First-principles data

| formula | symmetry | functional | result |
|---|---|---|---|
| orthorhombic ClCr2F2N | Pmmm | DFT-PBEsol | unit-cell volume (Z = 1) 72.73 Å³ |
| orthorhombic AlNaSSe | Ima2 | r2SCAN+rVV10 | unit-cell volume 338.2 Å³; number of atoms in the cell 16; volume per atom 21.14 Å³ |
| CuAlI4 | I-4 | DFT-PBEsol | unit-cell volume (Z = 2) 427.0 Å³ |
| tetragonal Ga16Ge8S7Se | I-4 | r2SCANh | unit-cell volume (64 atoms) 1417 Å³ |
| orthorhombic Cs2ZnPb intermetallic | Cmcm | DFT-r2SCAN | unit-cell volume (Z = 4) 725.3 Å³ |
| orthorhombic PbSSe | Pmn21 | WC | unit-cell volume 175.6 Å³; number of atoms in the cell 6; volume per atom 29.26 Å³ |
| monoclinic V2W intermetallic | C2/m | DFT-PBEsol | unit-cell volume 166.1 Å³; number of atoms in the cell 12 |
| tetragonal AlNaSe4Si | I-4 | DFT-HSE06 | unit-cell volume (14 atoms) 371.6 Å³; volume per atom 26.55 Å³ |
| tetragonal H4InKO4 | I-4 | DFT-r2SCAN | unit-cell volume (20 atoms) 295.4 Å³; volume per atom 14.77 Å³ |
| tetragonal barium strontium tungsten oxide (BaSrW2O8) | I-4m2 | DFT-PBEsol | unit-cell volume 430.0 Å³; number of atoms in the cell 24 |
| orthorhombic Zr3Co2Cu intermetallic | Cmmm | DFT-r2SCAN | unit-cell volume (12 atoms) 195.3 Å³ |
| tetragonal PrAgAl3 intermetallic | I4mm | DFT-PBEsol | unit-cell volume 200.3 Å³; number of formula units Z 2; volume per atom 20.03 Å³ |
| rhombohedral magnesium scandium chromium sulfide (Mg2Sc3CrS8) | R-3m | DFT-r2SCAN | unit-cell volume (hexagonal axes, 42 atoms) 879.5 Å³ |
| rhombohedral CdIn4SSb4 | R3m | HSE06+D3 | unit-cell volume (hexagonal axes, 30 atoms) 952.5 Å³ |
| orthorhombic Al2STe2 | Imm2 | DFT-HSE06 | unit-cell volume (10 atoms) 296.9 Å³; volume per atom 29.69 Å³ |
| orthorhombic rubidium tantalum sulfide (RbTaS3) | Cmc21 | DFT-r2SCAN | unit-cell volume 586.4 Å³; number of atoms in the cell 20 |
| Sn3S3Se2Te | P3m1 | r2SCAN+D3(BJ) | unit-cell volume (9 atoms) 230.0 Å³ |
| Hf3Ge2 | P4/mbm | SevenNet-l3i5 (machine-learned potential) | unit-cell volume 190.9 Å³; number of atoms in the cell 10 |
| half-Heusler lithium zinc antimonide | - | PBEsol+D3(BJ) | unit-cell volume (Z = 4) 237.2 Å³; volume per atom 19.77 Å³ |
| monoclinic AsHfRbS | P21/c | DFT-r2SCAN | unit-cell volume 411.0 Å³; number of formula units Z 4 |
| ZrO2 | Pca21 | SCAN | unit-cell volume 136.4 Å³; number of formula units Z 4; volume per atom 11.37 Å³ |
| hexagonal Y3NiGa5 intermetallic | P-62m | DFT-r2SCAN | unit-cell volume (Z = 1) 172.0 Å³; volume per atom 19.11 Å³ |
| monoclinic hafnium vanadium selenide (HfVSe4) | P2/m | DFT (LDA) | unit-cell volume (6 atoms) 122.4 Å³ |
| hexagonal tungsten molybdenum sulfide (WMo3S8) | P-6m2 | DFT (LDA) | unit-cell volume (12 atoms) 202.1 Å³ |
| orthorhombic AuBiOS | Cmme | OFR2 | unit-cell volume 288.9 Å³; number of formula units Z 4; volume per atom 18.06 Å³ |
| tetragonal potassium lithium vanadium oxide (KLi2VO4) | I-42m | DFT-r2SCAN | unit-cell volume 198.9 Å³; number of atoms in the cell 16 |
| orthorhombic AlInPSb | Pmm2 | DFT-PBEsol | unit-cell volume 107.5 Å³; number of atoms in the cell 4 |
| CaPd2H2 | P-3m1 | DFT-r2SCAN | unit-cell volume 62.50 Å³; number of formula units Z 1 |
| tetragonal NiBeGa2 intermetallic | P4mm | DFT-r2SCAN | unit-cell volume (Z = 1) 50.76 Å³ |
| orthorhombic AsIn2P | Cmmm | r2SCAN+rVV10 | unit-cell volume 451.4 Å³; number of atoms in the cell 16 |
| CdSe | Fm-3m | DFT-r2SCAN | unit-cell volume (Z = 4) 183.8 Å³ |
| orthorhombic AlP (aluminum monophosphide) | Pbam | DFT-r2SCAN | unit-cell volume (Z = 8) 333.4 Å³; volume per atom 20.84 Å³ |